According to HSE06, U3Pt3Sn4 (I-43d) has a computed bandgap of 0.00 eV.
According to r²SCAN shifted to the HSE06 gap, TlCaZrF7 (Cmcm) has a long-wavelength index of refraction of 1.59, an electronic contribution to the dielectric constant of 2.52, a refractive index n (λ = 589 nm) of 1.61, a birefringence in the long-wavelength limit of 0.012, a 589 nm birefringence of 0.014 and an Abbe number V_d of 50.
According to HISS, Nb3WMo4 (P4/mmm) has a minimum optical phonon frequency ω_min at the Γ point (imaginary modes negative) of 54.79 1/cm.
At the r2SCAN level, CaGeN2 (I-42d) shows a formation enthalpy of -0.79 eV/atom.